Calculated properties

## CuSiPS (space group R3m, No. 160)
PET-OMAD-S (machine-learned potential) results
S_298.15: 98.20 J/(mol K)

## Ca2SeTe (space group P-6m2, No. 187)
r²SCAN results
S_298.15: 158.76 J/(mol K)